According to r2SCAN, Li3Mg2ReO6 (C2/m) has an energy above hull of 47 meV/atom, a cohesive energy of 5.04 eV/atom, a density of 5.27 g/cm³ and a formation energy with spin-orbit coupling of -2.313 eV/atom.
According to r2SCAN, K3HoSi3O9 (Pmn2_1) (remark: 4f levels left out) has an energy above hull of 7 meV/atom and a density of 3.29 g/cm³.
According to r2SCAN, Re2P5 (P-1) has an energy above hull of 0.0 meV/atom, a cohesive energy of 5.02 eV/atom, a density of 7.98 g/cm³ and a formation energy with spin-orbit coupling of -0.417 eV/atom.
At the r2SCAN+U level, CuCdF4 (I4/mcm) shows an energy above hull of 0.0 meV/atom and a density of 5.73 g/cm³.